Computed values

r2SCAN predicts that ZnReSiO₂N₂ [P-4m2, No. 115] has a cell volume per atom of 10.0 Å³/atom. r2SCAN gives the lanthanum iridium palladium germanide La₂Ir₄PdGe₃ [P-4m2, No. 115] an average partial charge on lanthanum by Bader partitioning of 1.65 e, an average partial charge on iridium by Bader partitioning of -0.97 e, an average partial charge on palladium by Bader partitioning of -0.29 e and an average partial charge on germanium by Bader partitioning of 0.29 e. HSE06 predicts that Cs₅As₂Cl₂ [Cmce, No. 64] has a calculated Eg^dir of 0.80 eV. r2SCAN gives AgSbOS [Pbcm] a DOS effective mass md* of the conduction band of 1.1 m_e, an effective density of states in the conduction band at 300 K of 2.7e+19 per cm³, an energy offset of the second conduction band from the first of 0.14 eV, an effective mass (holes) of 2.7 m_e, a mdh* of 5.7 m_e and an effective density of states for holes at T = 300 K of 3.4e+20 per cm³.